First-principles data

| Crystal | Symmetry | Theory | r2SCAN vibrational entropy at 298 K [J/(mol K)] | Maximum Γ-point phonon frequency ω_max (r²SCAN, no non-analytic term correction) [cm⁻¹] | Softest unstable phonon frequency calculated with the r2SCAN functional (negative, or 0 if there is none) [cm⁻¹] | Lowest Γ-point optical phonon frequency (r2SCAN, negative if imaginary) [cm⁻¹] | Average phonon frequency (r2SCAN) [cm⁻¹] | r2SCAN zero-point vibrational energy [meV atom⁻¹] |
|---|---|---|---|---|---|---|---|---|
| FeB-type HfSi | - | r²SCAN, harmonic | 53.8 | 409 | 0 | 111 | 236 | 44.0 |
| CaIn7 | Fm-3m | r²SCAN, harmonic | 428.8 | 183 | 0 | 16 | 77 | 14.3 |